| Crystal | Space group | Theory | Result |
|---|---|---|---|
| Sn<sub>4</sub>Au<sub>3</sub>CuSr<sub>2</sub> | P-4m2, No. 115 | r2SCAN | interband ε2 (0.5 eV) 59; interband ε2 (0.75 eV) 28; interband ε2 (1 eV) 17; interband ε2 (1.25 eV) 25; interband ε2 (1.5 eV) 14; interband ε2 (2 eV) 10 |
| Y2MoC2 | P42/mnm | r2SCAN | interband ε2 (0.5 eV) 39; interband ε2 (0.75 eV) 24; interband ε2 (1 eV) 25; interband ε2 (1.25 eV) 19; interband ε2 (1.5 eV) 19; interband ε2 (2 eV) 14 |
| Ga<sub>5</sub>IrSc<sub>3</sub> | Amm2, No. 38 | r2SCAN | interband ε2 (0.5 eV) 38; interband ε2 (0.75 eV) 25; interband ε2 (1 eV) 30; interband ε2 (1.25 eV) 27; interband ε2 (1.5 eV) 25; interband ε2 (2 eV) 21 |
| GaPt<sub>2</sub>LaSi | P4/nmm, No. 129 | r2SCAN | interband ε2 (0.5 eV) 77; interband ε2 (0.75 eV) 55; interband ε2 (1 eV) 31; interband ε2 (1.25 eV) 20; interband ε2 (1.5 eV) 14; interband ε2 (2 eV) 12 |
| La-Pt-Zn-In compound La2PtZnIn | P2_1/m, #11 | r2SCAN | interband ε2 (3 eV) 10; interband ε2 (5 eV) 7.9 |
| Ta2NbGa | P4/mmm | r2SCAN | interband ε2 (0.5 eV) 51; interband ε2 (0.75 eV) 39; interband ε2 (1 eV) 36; interband ε2 (1.25 eV) 36; interband ε2 (1.5 eV) 36; interband ε2 (2 eV) 25 |
| GaIn<sub>8</sub>Mg<sub>2</sub> | P4/mmm, No. 123 | r2SCAN | interband ε2 (3 eV) 5.3; interband ε2 (5 eV) 1.1 |
| Al<sub>12</sub>Ir<sub>7</sub>La<sub>2</sub> | P-6, No. 174 | r2SCAN | interband ε2 (0.5 eV) 29; interband ε2 (0.75 eV) 24; interband ε2 (1 eV) 18; interband ε2 (1.25 eV) 27; interband ε2 (1.5 eV) 24; interband ε2 (2 eV) 18 |
| Cu<sub>2</sub>Ni<sub>3</sub> | R-3m, No. 166 | r2SCAN | interband ε2 (3 eV) 9.6; interband ε2 (5 eV) 3.9 |
| Ta<sub>3</sub>Li<sub>2</sub>N<sub>5</sub> | C2/m, No. 12 | r2SCAN | interband ε2 (0.5 eV) 64; interband ε2 (0.75 eV) 31; interband ε2 (1 eV) 14; interband ε2 (1.25 eV) 7.6; interband ε2 (1.5 eV) 4.9; interband ε2 (2 eV) 4.8 |
| Sc3Cu2In3 | P-62m | r2SCAN | interband ε2 (0.5 eV) 48; interband ε2 (0.75 eV) 30; interband ε2 (1 eV) 32; interband ε2 (1.25 eV) 32; interband ε2 (1.5 eV) 19; interband ε2 (2 eV) 19 |
| Cu<sub>5</sub>As | Cmme, No. 67 | r2SCAN | interband ε2 (3 eV) 10; interband ε2 (5 eV) 6.7 |
| AlZn<sub>2</sub>IrBa | P4/mmm, No. 123 | r2SCAN | interband ε2 (0.5 eV) 1.5; interband ε2 (0.75 eV) 4.1; interband ε2 (1 eV) 5.9; interband ε2 (1.25 eV) 2.6; interband ε2 (1.5 eV) 2.9; interband ε2 (2 eV) 8.0 |
| In<sub>3</sub>Pt<sub>2</sub>Sr<sub>3</sub> | C2/m, No. 12 | r2SCAN | interband ε2 (0.5 eV) 71; interband ε2 (0.75 eV) 46; interband ε2 (1 eV) 35; interband ε2 (1.25 eV) 23; interband ε2 (1.5 eV) 17; interband ε2 (2 eV) 10 |
| Sr3Pd7Zn2 | R-3m | r2SCAN | interband ε2 (3 eV) 10; interband ε2 (5 eV) 4.7 |
| Zn<sub>2</sub>RuCa<sub>2</sub> | Immm, No. 71 | r2SCAN | interband ε2 (0.5 eV) 30; interband ε2 (0.75 eV) 21; interband ε2 (1 eV) 17; interband ε2 (1.25 eV) 19; interband ε2 (1.5 eV) 18; interband ε2 (2 eV) 15 |